First-principles data

With r²SCAN, we obtain for Ag6CrSiO8 [#141] a volume per atom of 13.8 Å³ per atom. Calculations on 4H-AlN [#186] with r²SCAN (remark: signs depend on the cell's orientation) yield a piezo constant e15 of 0.30 C/m2, a piezo constant e31 of 0.43 C/m2 and a piezo constant e33 of -0.99 C/m2. Calculations on niccolite (NiAs) with r²SCAN yield a density ρ of 7.88 g/cm3, a decomposition energy ΔE_d (compound minus competing phases) of 7 meV per atom, a cohesive energy per atom of 4.04 eV per atom and a density of states at the Fermi energy of 0.46 per eV per atom. In experiments on it, the density is 7.72 g/cm³ (hexagonal). With r²SCAN, we obtain for Bi3(TeO6)(BO3) [#173] (600 K) an intragrain lattice thermal conductivity along a for a grain size of 100 nm of 1.1 W/mK, a κ_L ∥ b (within one 100 nm grain) of 1.1 W/mK and a lattice contribution to the thermal conductivity along c within one grain of size 100 nm of 1.3 W/mK. Calculations on CeZrPd2Sb2 [#164] with PBEsol (remark: not the ground state) yield a volume per atom of 21.1 Å³ per atom. Calculations on Y3PtIn3Si2 [P-62m] with r²SCAN yield a ħω_p (intraband, unscreened) of 3.31 eV, a minimum unscreened ħω_p over polarizations of 2.97 eV, an energy of the lowest plasmon mode of 13.78 eV, an α_s (opaque sample) of 49 %, a daylight transmittance of a 10 nm film of 20 % and a spectral width of the hyperbolic regime of 0.00 eV. With LAK, we obtain for YSc2S3 [#164] (remark: doubtful: it includes the strain energy of another functional's geometry) a formation energy from the elements of -2.05 eV per atom. With r²SCAN, we obtain for Pd5InSe [P4/mmm] a ρ × λ (worst axis) of 19.3 ×10⁻¹⁶ Ω m².